DFT results

formula	space group	functional	result
LuMg2AlTe5	No. 164	r²SCAN+rVV10	formation energy per atom -1.0 eV atom⁻¹
Bi2CdSe4	No. 12	r²SCAN+rVV10	formation energy per atom -0.5 eV atom⁻¹
MgCu2	P6/mmm	PBEsol	direction-averaged ρλ 7.305 10⁻¹⁶ Ω m²; in-plane ρλ product 7.334 10⁻¹⁶ Ω m²; (ρλ)_c 7.248 10⁻¹⁶ Ω m²; ν_H 0.310; longitudinal sound velocity v_l (polycrystalline) 4.968 km/s; polycrystalline shear wave velocity 2.605 km/s
PaTiN3	Pnma	r2SCAN	ρ_calc 9.04 g/cm^3; E_coh per atom 6.87 eV atom⁻¹